ordered Zn₀.₅Cd₀.₅O (P4/mmm, tetragonal) was studied in PET-OMAD-S (machine-learned potential) (remark: doubtful: the cell and its end members may not have kept one structure), where its ΔE_mix vs. Fm3̄m CdO and Fm3̄m ZnO equals 105.7 meV/atom.